Crystal; Space group; Functional; Result
PtSeBr2; No. 2; r2SCAN+rVV10; "in-plane conduction-band effective mass 0.61 m₀; electron density-of-states effective mass 1.4 m₀; 300 K effective density of conduction-band states N_C 4.1e+19 cm^-3; gap to the next-higher conduction band 0.29 eV; m_h 1.2 m₀; hole effective mass parallel to the layers 1.7 m₀"
C12H10Cu3N36O2; No. 2; r2SCAN+rVV10; "in-plane conduction-band effective mass 3.8 m₀; electron density-of-states effective mass 5.5 m₀; 300 K effective density of conduction-band states N_C 3.2e+20 cm^-3; spacing of the two lowest conduction bands in the spin channel of the CBM 0.01 eV; separation between E_c↑ and E_c↓ 0.47 eV; effective hole mass for density of states calculations 10 m₀"
Lu(SH)S; No. 36; r2SCAN+rVV10; "in-plane conduction-band effective mass 0.66 m₀; electron density-of-states effective mass 1.2 m₀; 300 K effective density of conduction-band states N_C 3.4e+19 cm^-3; gap to the next-higher conduction band 0.35 eV; m_h 0.69 m₀; hole effective mass parallel to the layers 0.49 m₀"
PrTeI; No. 59; r2SCAN+rVV10; "in-plane conduction-band effective mass 0.35 m₀; electron density-of-states effective mass 0.53 m₀; 300 K effective density of conduction-band states N_C 9.6e+18 cm^-3; gap to the next-higher conduction band 0.06 eV; m_h 0.24 m₀; hole effective mass parallel to the layers 0.16 m₀"